Computed values

At the PET-OMat-S (machine-learned potential) level, hexagonal Li6CTe [P-6m2] shows a unit cell volume of 123.9 Å³, a number of atoms in the cell of 8 and a volume per atom of 15.49 Å³.

According to r2SCAN meta-GGA, Mg2SeTe [I-42d] has a unit cell volume of 475.4 Å³ and a number of atoms in the cell of 16.

According to rigid-ion Morse (force field), BaSr2Ti3O9 [P4/mmm] has a unit cell volume of 184.9 Å³, a number of atoms in the cell of 15 and a volume per atom of 12.32 Å³.

According to PET-OMat-S (machine-learned potential), trigonal Fe2Pt [P-3m1] has a unit cell volume (Z = 2) of 80.90 Å³.

At the Stillinger-Weber (force field) level, HgTe [F-43m] shows a unit cell volume (Z = 4) of 269.6 Å³.

According to r2SCAN+U, Sr2NbVO6 [I4/m] has a unit cell volume (Z = 2) of 248.6 Å³.

At the r2SCAN meta-GGA level, cubic TiCoBi [F-43m] shows a unit cell volume of 214.6 Å³, a number of atoms in the cell of 12 and a volume per atom of 17.88 Å³.

At the r2SCAN+rVV10 level, orthorhombic perovskite strontium zirconium trioxide [Pnma] shows a unit cell volume of 275.4 Å³ and a number of formula units Z of 4.

According to r2SCAN meta-GGA, monoclinic ScNbCo [C2/m] has a unit cell volume (Z = 8) of 411.6 Å³.

According to r2SCAN+rVV10, rhombohedral WSi2As2P2 [R3m] has a unit cell volume (hexagonal axes) of 416.6 Å³, a number of formula units Z of 3 and a volume per atom of 19.84 Å³.

At the rev-vdW-DF2 level, SbS [P-3m1] shows a unit cell volume (Z = 6) of 306.6 Å³ and a volume per atom of 25.55 Å³.

According to r2SCAN meta-GGA, IrCuGaAl [Cmme] has a unit cell volume of 214.2 Å³ and a number of atoms in the cell of 16.

According to r2SCAN meta-GGA, Dy4Zn3Al3As9 [P-3m1] has a unit cell volume of 881.2 Å³, a number of atoms in the cell of 38 and a volume per atom of 23.19 Å³.

At the HSE06 hybrid DFT level, MgTiN2 [P2/c] shows a unit cell volume of 77.60 Å³ and a number of atoms in the cell of 8.

At the PET-OMAD-S (machine-learned potential) level, orthorhombic MoIr2Co [Cmcm] shows a unit cell volume (Z = 4) of 212.0 Å³.

At the r2SCAN meta-GGA level, monoclinic Ag2ZnSiS4 [Pc] shows a unit cell volume of 333.6 Å³, a number of atoms in the cell of 16 and a volume per atom of 20.85 Å³.

At the DFT (PBEsol) level, rhombohedral Ga4AlP2As3 [R3m] shows a unit cell volume (hexagonal axes) of 649.9 Å³ and a number of atoms in the cell of 30.

According to WC, cubic Cs2IBr [Fm-3m] has a unit cell volume of 667.7 Å³, a number of formula units Z of 4 and a volume per atom of 41.73 Å³.

At the DFT (PBEsol) level, trigonal GaAlAs2 [P3m1] shows a unit cell volume of 273.0 Å³ and a number of formula units Z of 3.

At the DFT (PBEsol) level, orthorhombic TiPdGeSi [Pmn21] shows a unit cell volume (Z = 2) of 118.8 Å³.

According to revTPSS, wurtzite magnesium selenide has a unit cell volume of 106.3 Å³, a number of formula units Z of 2 and a volume per atom of 26.57 Å³.

At the DFT (PBEsol) level, CdSnBi2 [Fm-3m] shows a unit cell volume (16 atoms) of 440.0 Å³.

At the r2SCAN meta-GGA level, tetragonal CuHg2InS4 [I-4] shows a unit cell volume (Z = 2) of 375.5 Å³ and a volume per atom of 23.47 Å³.

According to r2SCAN meta-GGA, PaSc3Cd4 [Im-3m] has a unit cell volume (16 atoms) of 375.8 Å³.

At the r2SCAN meta-GGA level, orthorhombic Ni2Cu3 [Immm] (remark: doubtful) shows a unit cell volume of 110.4 Å³, a number of atoms in the cell of 10 and a volume per atom of 11.04 Å³.

At the r2SCAN meta-GGA level, Ba3In2O6 [I4/mmm] shows a unit cell volume of 383.3 Å³ and a number of atoms in the cell of 22.

At the MACE-MPA-0 (machine-learned potential) level, hexagonal Ru3Zn [P-6m2] shows a unit cell volume (Z = 1) of 55.61 Å³.

According to DFT (PBEsol), hexagonal magnesium boronitride has a unit cell volume (Z = 2) of 173.4 Å³.

At the DFT (PBEsol) level, Lu4Au3Li [P4/mmm] shows a unit cell volume (8 atoms) of 171.4 Å³.

At the DFT (PBE) level, rocksalt ytterbium(II) selenide (remark: doubtful) shows a unit cell volume (Z = 4) of 205.9 Å³.

At the r2SCAN meta-GGA level, Pt3Ge4 [C2/m] shows a unit cell volume of 246.0 Å³ and a number of atoms in the cell of 14.

According to r2SCAN meta-GGA, Hf5C2 [P63/mmc] has a unit cell volume of 242.2 Å³ and a number of formula units Z of 2.